Computed values

When the bismuth iron aluminum oxide Bi2FeAlO6 in Pmm2 is calculated with rev-vdW-DF2 (remark: not the ground state), the cell volume is 127.8 Å³, the number of atoms in the cell is 10 and the volume per atom is 12.78 Å³. We ran HSE06 on Ba16Sr7CuU8O48 in P-1 and found that its cell volume (80 atoms) is 1363 Å³. When In in Pm-3m is calculated with SCAN, the cell volume is 27.79 Å³ and the number of atoms in the cell is 1. When the lutetium zinc hafnium oxide Lu2ZnHfO6 in Pna21 is calculated with r2SCANh, the cell volume is 493.2 Å³ and the number of formula units Z is 4.